{"compound": "AgHgSbSe2", "space_group": "P2_1/m", "method": "r²SCAN", "remark": "doubtful: it relaxed to a cell whose proportions differ from the given one's by over 8%", "volume of the conventional unit cell [Å³]": 312.1, "number of atoms in the cell": 10, "volume per atom [Å³]": 31.21}
{"compound": "BeCdSeTe", "space_group": "Cc", "method": "r²SCAN", "unit cell volume (16 atoms) [Å³]": 400.9}
{"compound": "antiperovskite Mg3AsN", "space_group": "Pm-3m", "method": "r²SCAN", "cell volume V (5 atoms) [Å³]": 74.30}
{"compound": "Cu2MnTiO6", "space_group": "Ibca", "method": "r²SCAN+U", "unit cell volume [Å³]": 811.2, "number of atoms in the cell": 80}